First-principles data

Compound  Space group  Theory  Remark  Result
SnGaNaS4  No. 82  PET-OMAD-S (machine-learned potential)  -  conventional cell volume (14 atoms) 359.1 Å³
Sn7S3Se4  No. 160  PBEsol0  -  unit cell volume (hexagonal axes, 42 atoms) 1054 Å³
ilmenite-type NbLiO3  No. 148  LDA  -  cell volume (hexagonal axes) 319.4 Å³; number of atoms in the cell 30; volume per atom 10.65 Å³
CdNa6O4  No. 137  r2SCAN  -  volume of the unit cell (Z = 2) 315.9 Å³
BiInNaCs  No. 160  LDA  -  cell volume (hexagonal axes, Z = 3) 457.7 Å³; volume per atom 38.14 Å³
Zr3HfP4  No. 164  PET-MAD-S 1.6 (machine-learned potential)  -  unit cell volume 295.4 Å³; number of formula units Z 2
PtPd2BaAs2  No. 139  r2SCAN  -  unit cell volume (Z = 2) 279.5 Å³
ZnPt3  No. 139  PBEsol  -  unit-cell volume (Z = 2) 117.1 Å³
HfZr2N3  No. 71  PBEsol  -  unit cell volume 140.7 Å³; number of formula units Z 2
Ga2Al3N3As2  No. 8  PET-OMat-S (machine-learned potential)  -  volume of the conventional unit cell 299.6 Å³; number of formula units Z 2
ZrCrRh2  Pmmm  PET-OMat-S (machine-learned potential)  -  volume of the unit cell (4 atoms) 63.66 Å³
ZrV2N  P4/nmm  HSE06  -  cell volume 102.6 Å³; number of atoms in the cell 8
PtSeS  Pca21  r²SCAN+rVV10  -  unit cell volume (Z = 4) 257.0 Å³; volume per atom 21.42 Å³
RbDyCoO3  C2/m  PBE+U  -  unit cell volume 376.3 Å³; number of atoms in the cell 24
CuZrSiP  No. 129  PBE  -  unit cell volume 122.6 Å³; number of formula units Z 2
GaIn2Sc3N6  No. 38  r2SCAN  -  unit cell volume 277.4 Å³; number of formula units Z 2
rhombohedral Bi2Se3  R-3m  optB88-vdW  -  unit cell volume (hexagonal axes) 444.3 Å³; number of atoms in the cell 15
In2AlP2As  P3m1  GFN1-xTB (tight binding)  -  unit cell volume 147.2 Å³; number of formula units Z 1
PdCuRb2F6  No. 139  r2SCAN  -  cell volume V (Z = 2) 296.6 Å³
Rh5IrW2  No. 38  HSE06  -  volume of the unit cell 222.3 Å³; number of atoms in the cell 16
Mn2B  No. 140  MACE-MPA-0 (machine-learned potential)  -  volume of the conventional unit cell 106.3 Å³; number of formula units Z 4; volume per atom 8.857 Å³
IrMnHf2  No. 225  r2SCAN  -  unit cell volume 263.5 Å³; number of formula units Z 4; volume per atom 16.47 Å³
SeS  No. 152  r2SCAN  -  unit cell volume 170.2 Å³; number of atoms in the cell 6
B20 CrGe  P213  r2SCAN  doubtful  volume of the conventional unit cell (Z = 4) 111.2 Å³
PdFe3B2  No. 42  PBEsol  -  unit cell volume (24 atoms) 228.7 Å³; volume per atom 9.528 Å³
Cu2NiW  No. 99  r2SCAN  -  cell volume V (Z = 1) 49.26 Å³
AgCrTe2  R3m  PBEsol  -  volume of the unit cell (hexagonal axes) 299.7 Å³; number of formula units Z 3
AgBaSeF  No. 129  r2SCAN  -  volume of the unit cell (Z = 2) 179.5 Å³; volume per atom 22.43 Å³
Zn4HgSTe4  No. 160  PBEsol  -  unit cell volume (hexagonal axes) 820.1 Å³; number of formula units Z 3
Sn2PbSi5  Cm  r2SCAN  -  unit cell volume (16 atoms) 411.2 Å³
Ga2AlN3  Cc  PBE  -  conventional cell volume 273.2 Å³; number of atoms in the cell 24
L12 Pt3Er  -  SCAN  -  cell volume V 65.32 Å³; number of atoms in the cell 4; volume per atom 16.33 Å³